Computed values

Compound & Space group & Case & Theory & Workfunction [eV] & expt. \\
\hline
Na2Ti8Os5Rh4 & I4/mmm & (001) surface & r2SCAN+rVV10 & 2.39 & - \\
D022 tantalum trialuminide(101) slab & I4/mmm, #139 & - & r2SCAN+rVV10 & 4.43 & TaAl3 (phase not stated): work function = 3 eV (1500 K, approximate) \\
trigonal barium silicide(10-10) slab & - & - & DFT (PBE) & 2.38 & - \\
Pt5Si2 & C2/c & (310) surface & r2SCAN meta-GGA & 5.31 & - \\
CsCl-type AgY(110) slab & - & - & DFT (PBE) & 3.32 & - \\
HfZr2Sn3Se12 & - & sheet & DFT (PBE) & 5.94 & - \\
osbornite (titanium(III) nitride) & - & (001) slab, 10.6 Å film & DFT (PBE) & 2.92 & TiN (Fm-3m): work function = 3.74 eV (approximate value) \\
As (arsenic) & Pm-3m, #221 & (100) slab & r2SCAN meta-GGA & 4.33 & As (R-3m): work function = 4.72 eV (photoelectric) \\
TaB & Cmcm & (111) surface & DFT (PBE) & 4.31 & TaB (Cmcm): work function = 2.9 eV \\
WCoP (tungsten cobalt phosphide) & Pnma, #62 & (112) slab, no spin & r2SCAN meta-GGA & 4.85 & - \\
Ni3Si & Pm-3m & (111) surface, 6.1 Å film & DFT (PBE) & 4.92 & - \\
Ru2Co3Si5 & P4/mmm & (110) surface, 4.1 Å film & DFT (PBEsol) & 5.10 & - \\